First-principles data

crystal; space group; method; result
Al4GeC4; P6_3mc, hexagonal; r2SCAN+rVV10; "cell volume 207.9 Å³; number of atoms in the cell 18"
NiAlPb; F-43m; PET-OMat-S (machine-learned potential); "volume of the conventional unit cell (12 atoms) 226.7 Å³; volume per atom 18.89 Å³"